Calculated properties

## ZrRuSi [Imm2]
DFT-PBEsol results
unit cell volume (Z = 4): 193.9 Å³

## rutile cobalt difluoride
DFT-PBEsol results
unit-cell volume: 68.16 Å³
number of formula units Z: 2
volume per atom: 11.36 Å³

## marcasite-type ruthenium diarsenide [Pnnm]
SevenNet-l3i5 (machine-learned potential) results
unit cell volume (Z = 2): 103.5 Å³

## Mg2SiGeAs4 [I-4]
DFT-r2SCAN results
cell volume (16 atoms): 384.0 Å³